Computed values

lithium magnesium indium oxide LiMgInO3 (Imm2, #44) by DFT (r2SCAN) (remark: doubtful) => harmonic mean of the directional hole effective masses 1.159 mₑ
CuIn2AsTe2 (I-4m2, #119) by r2SCAN+rVV10 => temperature derivative of thermal pressure in the a direction at room temperature 1.1 MPa/K, thermal pressure coefficient along the b axis at room temperature 1.1 MPa/K, thermal pressure slope ∂Pth/∂T along c at room temperature 1.2 MPa/K
KAgTeCl6 (P312, #149) by r2SCAN+rVV10 => energy offset between the first and second valence bands 0.00 eV
cobalt rhodium arsenide CoRhAs (Pnma, #62) by DFT (r2SCAN) => average QTAIM charge of Co 0.20 e, average QTAIM charge of Rh -0.08 e, average QTAIM charge of As -0.12 e
VH2/InP (110) by r2SCAN with HSE06 band edges (remark: this method failed its lab check) => Schottky barrier height for electrons 0.23 eV, Schottky barrier height for holes 1.11 eV
SrSiTeO6 (P312, #149), at 600 K by DFT (r2SCAN) => lattice thermal conductivity κL 5.1 W/m·K, κL (isotopically pure) 5.1 W/m·K, lattice thermal conductivity at a grain size of 100 nm 4.0 W/m·K, lattice thermal diffusivity (D_lat) 1.8 mm²/s, isochoric heat capacity per unit volume 2.89 MJ/(m³ K), heat-capacity-weighted phonon–phonon linewidth in per cent of frequency 2.2
intermetallic CoPdNi3 (Cm, #8), (010) surface, 3.8 Å film by PBEsol+DMFT => max. long-lived d moment (PM state) 1.817 Bohr magnetons, maximum short-time (τ = 0) d-shell moment 1.957 Bohr magnetons
MoO3 (P63/m), Nb on Mo's site by r2SCAN with HSE06 band edges => zero-phonon line for electron capture in charge state 0 2.63 eV, Franck-Condon shift dFC for capture of an electron by a center of charge 0 1.07 eV, ⟨ħω⟩ (e⁻ capture, initial q = 0) 67 meV, classical energy barrier to non-radiative electron capture by the defect in charge state 0 0.57 eV, emission maximum assuming radiative electron capture by a center of charge 0 1.56 eV
Y5Au2Bi (I4/mcm) by DFT (r2SCAN) => cell volume per atom 27.2 Å³ per atom
intermetallic La2AgGa3Al4 (P-4m2, #115) by DFT (r2SCAN) => optical dielectric constant (real part, 633 nm) -1.8, dielectric loss factor ε″ at 633 nm wavelength 29
cadmium chloride CdCl2 (R-3m, #166) by r2SCAN+rVV10 => one-dimensional rms displacement of Cd atoms at 298 K 0.143 Å, one-dimensional rms displacement of Cl atoms at 298 K 0.136 Å
MgCd5SeTe5 (P3m1) by PET-OMat-S (machine-learned potential) => shear modulus (VRH average) 13.63 GPa, VRH Young's modulus 36.27 GPa, single-crystal elastic constant C11 57.04 GPa, single-crystal elastic constant C12 26.41 GPa, single-crystal elastic constant C13 22.90 GPa, single-crystal elastic constant C33 62.23 GPa
lutetium copper oxide LuCuO2 (R-3m, #166), +1% biaxial strain in the (10-10) plane by DFT (r2SCAN) => lowest zone-centre optic mode frequency (negative when imaginary) 112.5 1/cm
cubic BAs (111)B on hexagonal InGaO3 (0001) by r2SCAN+rVV10 with HSE06 band edges => valence band offset (BAs relative to InGaO3) 3.83 eV, conduction band offset (BAs relative to InGaO3) 2.28 eV
intermetallic ScZr2Ni (Cmcm, #63) by DFT (r2SCAN) => Zr quadrupolar coupling magnitude 20.7 MHz, highest Zr NQR frequency 5.72 MHz, zz component of the Ni electric-field-gradient tensor in its principal axis system 6.61 ×10²¹ V/m², asymmetry parameter η of the Ni EFG tensor 0.01, Ni quadrupolar coupling magnitude 25.9 MHz, highest Ni NQR frequency 13.0 MHz
Ga4PBiSb2 (P-42m) by DFT-LDA => cell volume per atom 26.5 Å³ per atom
C6H3Cl3 (C2/c, #15), at 1 GPa by HSEsol => me* 3.22 mₑ
Y2RuO5(O2) (Pmc21, #26) by r2SCAN+rVV10 => enthalpy of formation -2.25 eV per atom
magnesium manganese copper antimonide Mg2MnCu3Sb3 (Imm2, #44) by DFT (r2SCAN) => enthalpy of formation -0.27 eV per atom
intermetallic Zr3Cu2In3 (P-62m, #189) by DFT (r2SCAN) => average volume of zirconium atoms by Bader partitioning 16.2 Å3, average volume of copper atoms by Bader partitioning 17.9 Å3, average volume of indium atoms by Bader partitioning 24.1 Å3
intermetallic PtMn (Pm-3m, #221) by AM05 (remark: not the ground state) => net spin moment 2.22 Bohr magnetons per atom
Zn2PAt (I-42d, #122) by r2SCAN shifted to the HSE06 gap + SOC => ordinary refractive index at 589 nm 3.10, n (E ∥ c, λ = 589 nm) 2.99
intermetallic Sc6Co5Pt (Cmmm, #65) by DFT (r2SCAN) => net spin moment 0.14 Bohr magnetons per atom
zirconium titanium nitride ZrTi4N (C2/c, #15) by DFT (r2SCAN) => optical dielectric constant (real part, 633 nm) 0.28, dielectric loss factor ε″ at 633 nm wavelength 25